r2SCAN+rVV10 run on manganese bismuth selenide in C2/m finished: ∂Eg/∂p = -5.1 meV/GPa, calculated volume deformation potential of the band gap aV = 0.25 eV, calculated V(∂Eg^dir/∂V) = -0.36 eV, d ln M/d ln V = 0.13, modulus of hydrostatic compression = 48.2 GPa
r²SCAN run on terbium oxychloride in P4/nmm (remark: 4f levels left out) finished: ∂Eg/∂p = -58.0 meV/GPa, calculated volume deformation potential of the band gap aV = 4.63 eV, calculated V(∂Eg^dir/∂V) = 4.63 eV, modulus of hydrostatic compression = 79.8 GPa
r2SCAN+U run on sodium ferrate(IV) in P-1 finished: ∂Eg/∂p = 35.7 meV/GPa, calculated volume deformation potential of the band gap aV = -2.04 eV, calculated V(∂Eg^dir/∂V) = -2.02 eV, d ln M/d ln V = 0.10, modulus of hydrostatic compression = 57.1 GPa
r²SCAN run on delafossite silver indium oxide in R-3m finished: ∂Eg/∂p = 17.8 meV/GPa, calculated volume deformation potential of the band gap aV = -2.18 eV, calculated V(∂Eg^dir/∂V) = -3.08 eV, modulus of hydrostatic compression = 122 GPa
r²SCAN run on scandium sulfate in R-3c finished: ∂Eg/∂p = 45.3 meV/GPa, calculated volume deformation potential of the band gap aV = -2.02 eV, calculated V(∂Eg^dir/∂V) = -2.31 eV, modulus of hydrostatic compression = 44.7 GPa
r²SCAN run on Nb4CsCl11 in Pmma finished: ∂Eg/∂p = -30.5 meV/GPa, calculated volume deformation potential of the band gap aV = 0.51 eV, calculated V(∂Eg^dir/∂V) = 0.34 eV, modulus of hydrostatic compression = 16.6 GPa
r²SCAN run on Cs2HgB9Se9 in P-1 finished: ∂Eg/∂p = 9.4 meV/GPa, calculated volume deformation potential of the band gap aV = -0.09 eV, calculated V(∂Eg^dir/∂V) = -0.23 eV, modulus of hydrostatic compression = 9.5 GPa
r²SCAN run on CuCaSrO3 in Imm2 finished: ∂Eg/∂p = 0.7 meV/GPa, calculated volume deformation potential of the band gap aV = -0.08 eV, calculated V(∂Eg^dir/∂V) = -0.18 eV, d ln M/d ln V = 0.15, modulus of hydrostatic compression = 112 GPa
r²SCAN run on Ga4CaBaO8 in P-31m finished: ∂Eg/∂p = 39.1 meV/GPa, calculated volume deformation potential of the band gap aV = -4.21 eV, calculated V(∂Eg^dir/∂V) = -3.96 eV, modulus of hydrostatic compression = 108 GPa
r²SCAN run on BiMg2HfO6 in R3 finished: ∂Eg/∂p = -2.7 meV/GPa, calculated volume deformation potential of the band gap aV = 0.38 eV, calculated V(∂Eg^dir/∂V) = -2.52 eV, d ln M/d ln V = 0.14, modulus of hydrostatic compression = 138 GPa
r2SCAN+rVV10 run on ZnIn2Te2Se2 in P1 finished: ∂Eg/∂p = 39.4 meV/GPa, calculated volume deformation potential of the band gap aV = -1.35 eV, calculated V(∂Eg^dir/∂V) = -1.35 eV, modulus of hydrostatic compression = 34.2 GPa
r2SCAN+rVV10 run on C17H16N2 in P-1 finished: ∂Eg/∂p = -86.0 meV/GPa, calculated volume deformation potential of the band gap aV = 1.00 eV, calculated V(∂Eg^dir/∂V) = 0.91 eV, modulus of hydrostatic compression = 11.6 GPa
r2SCAN+rVV10 run on AlGa2Te3 in C2/m finished: ∂Eg/∂p = -95.2 meV/GPa, calculated volume deformation potential of the band gap aV = 1.80 eV, calculated V(∂Eg^dir/∂V) = 1.10 eV, modulus of hydrostatic compression = 18.9 GPa
r²SCAN run on Pr4Na5Ge4O16F in I-4 (remark: 4f levels left out) finished: ∂Eg/∂p = 55.3 meV/GPa, calculated volume deformation potential of the band gap aV = -4.90 eV, calculated V(∂Eg^dir/∂V) = -4.90 eV, modulus of hydrostatic compression = 88.6 GPa
r²SCAN run on NbCaF7 in P21/m finished: ∂Eg/∂p = 0.2 meV/GPa, calculated volume deformation potential of the band gap aV = -0.01 eV, calculated V(∂Eg^dir/∂V) = -0.32 eV, modulus of hydrostatic compression = 63.4 GPa